Computed values

crystal & symmetry & case & theory & remark & result \\
\hline
Br2 Cl4 K2 Mn1 & I4/mmm & - & HSE06 & - & net magnetic moment μ 0.33 μ_B/atom \\
Mn2 Mo1 O5 (001) surface & I4$_1$/amd & - & r²SCAN & - & surface energy γ 0.47 J m⁻² \\
Au1 F6 Sb1 & Fm$\bar{3}$m & - & r²SCAN + spin-orbit coupling & The undoped crystal's own electrons and holes change the coefficient by 10 μV/K or more up to 10²⁰ per cm³ at 600 K and up to 10²⁰ at 900 K, and the second set's often at heavier doping and lower temperature too. Those values, of which some even have their sign reversed, hang on the gap, and on giving electrons and holes the same relaxation time. r2SCAN usually makes a gap too narrow. HSE06 gives these bands a gap of 1.70 eV & intrinsic thermopower at 300 K with a scattering rate proportional to the density of states -697 μV/K; intrinsic thermopower at 600 K with a scattering rate proportional to the density of states -339 μV/K; intrinsic thermopower at 900 K with a scattering rate proportional to the density of states -231 μV/K \\
C3 Nb2 Ta2 & C2/m & - & r²SCAN & - & real permittivity ε′ at 633 nm 5.8; Im(ε) at 633 nm 22 \\
ordered Mg$_{0.5}$Cd$_{0.5}$GeO$_3$ & C2/c & - & r²SCAN & - & V$_{zz}$(Ge) -10.7 ×10²¹ V/m²; EFG asymmetry (Ge) 0.52; absolute value of the nuclear quadrupole coupling constant of germanium 50.7 MHz; maximum germanium nuclear quadrupole resonance (NQR) frequency 8.27 MHz \\
ordered Hg$_{0.25}$Cd$_{0.75}$Te & P$\bar{4}$3m & tellurium interstitial ($\mathrm{Te_{i}}$) & r²SCAN+rVV10 with HSE06 band edges & - & trap level E$_t$ − E$_v$ (+2/+1) 0.17 eV; trap depth E$_c$ − E$_t$ (+2/+1) 0.95 eV; trap level E$_t$ − E$_v$ (+1/0) 0.29 eV; trap depth E$_c$ − E$_t$ (+1/0) 0.83 eV \\
Rh5 Sb1 Sc2 & Pbam & - & r²SCAN & - & unscreened Drude plasma frequency ħω_p 2.97 eV; lowest bare plasma energy over all polarisations 2.51 eV; lowest volume plasmon energy E$_p$ 11.21 eV; solar absorptance at zero transmittance 44 %; visible light transmittance of a 10 nm film 15 %; spectral extent of optical hyperbolicity 0.00 eV \\
schafarzikite-type NiSb$_2$O$_4$ (110) surface & - & O termination above Sb and O, from the bulk band edges & r²SCAN+U & - & surface electron affinity (EA) 4.17 eV \\
Ga1 Ge2 Sc2 & P4/mbm & - & r²SCAN & - & number of 3d electrons per scandium atom in filled states 1.9; scandium 3d band centre (filled states only, Fermi level at zero) -2.24 eV; number of 4s electrons per gallium atom in filled states 1.2; gallium 4s band centre (filled states only, Fermi level at zero) -6.65 eV; number of 4p electrons per gallium atom in filled states 2.2; gallium 4p band centre (filled states only, Fermi level at zero) -3.95 eV \\
MgAgF4 & P21/c & - & HSE12 & - & electronic density of states near the Fermi level (within about 0.4 eV) 0.192 states/eV per atom \\
ordered Cs$_{0.25}$Rb$_{0.25}$K$_{0.5}$H & I4/mmm & - & HSE06 & - & calculated energy gap 3.31 eV \\
Co1 Nb2 & I4/mmm & - & r²SCAN & without LO-TO splitting & highest optical phonon frequency at Γ 225 1/cm \\
In1 P1 & - & slab model of the (110) surface, ≈10-Å-thick layer & rMS-RPBEl & - & calculated energy gap 1.24 eV \\
RbSbF4 & C2 & - & PBEsol & - & atomic volume 19.4 Å³ per atom \\
Cr1 Nb3 Te6 & P6$_3$22 & - & HSE06 & - & calculated energy gap 0.00 eV \\
Al1 Ge2 Sc1 Zn1 & P3m1 & - & r²SCAN & - & elastic constant C$_{11}$ 162 GPa; elastic constant C$_{12}$ 55.1 GPa; elastic constant C$_{13}$ 40.5 GPa; elastic constant C$_{33}$ 149 GPa; elastic constant C$_{44}$ 43.1 GPa; elastic constant C$_{14}$ 7.3 GPa \\